[r2SCAN] AlMoW₂ (P4₂/mmc): N_5d(E_F) of W in states/(eV·W atom) = 0.44, N_4d(E_F) of Mo in states/(eV·Mo atom) = 0.48, N_3p(E_F) of Al in states/(eV·Al atom) = 0.13
[r2SCAN] Sn₂AuNiLa (P4/nmm): N_5d(E_F) of La in states/(eV·La atom) = 0.51, N_4f(E_F) of La in states/(eV·La atom) = 0.092, N_3d(E_F) of Ni in states/(eV·Ni atom) = 0.36, N_5d(E_F) of Au in states/(eV·Au atom) = 0.079, N_5s(E_F) of Sn in states/(eV·Sn atom) = 0.036, N_5p(E_F) of Sn in states/(eV·Sn atom) = 0.28
[r2SCAN] AlFe₃Sc₂ (P6₃/mmc): N_3d(E_F) of Sc in states/(eV·Sc atom) = 0.55, N_3d(E_F) of Fe in states/(eV·Fe atom) = 0.57, N_3p(E_F) of Al in states/(eV·Al atom) = 0.49
[r2SCAN] W₂V₃Ti₂ (R3̄m): N_3d(E_F) of Ti in states/(eV·Ti atom) = 1.00, N_3d(E_F) of V in states/(eV·V atom) = 0.85, N_5d(E_F) of W in states/(eV·W atom) = 0.41
[r2SCAN] Sc2Si3 (Fdd2): N_3d(E_F) of Sc in states/(eV·Sc atom) = 0.46, N_3p(E_F) of Si in states/(eV·Si atom) = 0.16
[r2SCAN] Sc3RhGa2AlSn2 (Amm2): N_3d(E_F) of Sc in states/(eV·Sc atom) = 0.55, N_4d(E_F) of Rh in states/(eV·Rh atom) = 0.21, N_4s(E_F) of Ga in states/(eV·Ga atom) = 0.021, N_4p(E_F) of Ga in states/(eV·Ga atom) = 0.13, N_3p(E_F) of Al in states/(eV·Al atom) = 0.11, N_5s(E_F) of Sn in states/(eV·Sn atom) = 0.009
[r2SCAN] MgNi3B (Pm-3m): N_3d(E_F) of Ni in states/(eV·Ni atom) = 0.72, N_2p(E_F) of B in states/(eV·B atom) = 0.42
[r2SCAN] HfPd2 (I4/mmm): N_5d(E_F) of Hf in states/(eV·Hf atom) = 0.94, N_4d(E_F) of Pd in states/(eV·Pd atom) = 0.15